Computed values

formula & space group & method & result \\
\hline
Sc2TiMnSi2 & P-4m2 & r2SCAN & field gradient Vzz (Si) 1.23 ×10²¹ V/m²; field gradient's asymmetry (Si) 1 \\
pyrite-type RhSe2 & Pa-3 & r2SCAN & field gradient Vzz (Rh) -2.44 ×10²¹ V/m²; field gradient's asymmetry (Rh) 0.00; field gradient Vzz (Se) 19.7 ×10²¹ V/m²; field gradient's asymmetry (Se) 0.00 \\
monoclinic MnNiO6Y2 & C2/m, monoclinic & r²SCAN+U & field gradient Vzz (Mn) 1.20 ×10²¹ V/m²; field gradient's asymmetry (Mn) 0.47; quadrupole coupling size (Mn) 9.60 MHz; highest NQR line (Mn) 2.77 MHz \\
Mg2Pd6B & Fm-3m & r2SCAN & field gradient Vzz (Mg) 0.00 ×10²¹ V/m²; field gradient Vzz (Pd) -3.37 ×10²¹ V/m²; field gradient's asymmetry (Pd) 0.00; quadrupole coupling size (Pd) 53.8 MHz; highest NQR line (Pd) 16.2 MHz; field gradient Vzz (B) 0.00 ×10²¹ V/m² \\
cubic Al4Pd13Y6 & Im-3m, cubic & r2SCAN & field gradient Vzz (Y) 2.81 ×10²¹ V/m²; field gradient's asymmetry (Y) 0.00; field gradient Vzz (Al) 3.34 ×10²¹ V/m²; field gradient's asymmetry (Al) 0.00; quadrupole coupling size (Al) 11.8 MHz; highest NQR line (Al) 3.55 MHz \\
PdSn4 & Ccce & r2SCAN & field gradient Vzz (Sn) -4.09 ×10²¹ V/m²; field gradient's asymmetry (Sn) 0.39 \\
tetragonal AgNi2Zn9 & P4/mmm, tetragonal & r2SCAN & field gradient Vzz (Ag) 0.68 ×10²¹ V/m²; field gradient's asymmetry (Ag) 0.00 \\
rhombohedral C3N6Sc2 & R-3c, rhombohedral & r2SCAN & field gradient Vzz (N) 1.50 ×10²¹ V/m²; field gradient's asymmetry (N) 0.65; quadrupole coupling size (N) 0.743 MHz; highest NQR line (N) 0.678 MHz \\
trigonal CoF6LiRu & P-31c, trigonal & r²SCAN+U & field gradient Vzz (F) 12.8 ×10²¹ V/m²; field gradient's asymmetry (F) 0.30 \\
YCu3Ga4 & P4/mmm & r2SCAN & field gradient Vzz (Y) 6.89 ×10²¹ V/m²; field gradient's asymmetry (Y) 0.00; field gradient Vzz (Ga) -2.15 ×10²¹ V/m²; field gradient's asymmetry (Ga) 0.43; quadrupole coupling size (Ga) 8.91 MHz; highest NQR line (Ga) 4.59 MHz \\
orthorhombic Ba2SSe3Ti & Immm, orthorhombic & r²SCAN+rVV10 & field gradient Vzz (Ba) -1.08 ×10²¹ V/m²; field gradient's asymmetry (Ba) 0.56; quadrupole coupling size (Ba) 6.18 MHz; highest NQR line (Ba) 3.24 MHz; field gradient Vzz (Ti) -1.69 ×10²¹ V/m²; field gradient's asymmetry (Ti) 0.20 \\
tetragonal Be2Nb2Pt & P4/mbm, tetragonal & r2SCAN & field gradient Vzz (Nb) -5.94 ×10²¹ V/m²; field gradient's asymmetry (Nb) 0.56; quadrupole coupling size (Nb) 46.0 MHz; highest NQR line (Nb) 7.46 MHz; field gradient Vzz (Be) 0.03 ×10²¹ V/m² \\
monoclinic O6Si2Zr & C2/c, monoclinic & r2SCAN & field gradient Vzz (Zr) -4.98 ×10²¹ V/m²; field gradient's asymmetry (Zr) 0.84; quadrupole coupling size (Zr) 21.2 MHz; highest NQR line (Zr) 5.75 MHz; field gradient Vzz (Si) 2.13 ×10²¹ V/m²; field gradient's asymmetry (Si) 0.38 \\
cubic O6RhScSr2 & Fm-3m, cubic & r2SCAN & field gradient Vzz (Sr) 0.00 ×10²¹ V/m²; field gradient Vzz (Sc) 0.00 ×10²¹ V/m²; field gradient Vzz (Rh) 0.00 ×10²¹ V/m²; field gradient Vzz (O) 6.97 ×10²¹ V/m²; field gradient's asymmetry (O) 0.00; quadrupole coupling size (O) 4.32 MHz \\
NaScGa2I6 & R3 & r²SCAN+rVV10 & field gradient Vzz (Na) 0.056 ×10²¹ V/m²; field gradient's asymmetry (Na) 0.00; quadrupole coupling size (Na) 0.142 MHz; highest NQR line (Na) 0.071 MHz; field gradient Vzz (Sc) -0.054 ×10²¹ V/m²; field gradient's asymmetry (Sc) 0.00 \\
Sr2FeRh2 & C2/c & r2SCAN & field gradient Vzz (Rh) -10.1 ×10²¹ V/m²; field gradient's asymmetry (Rh) 0.37 \\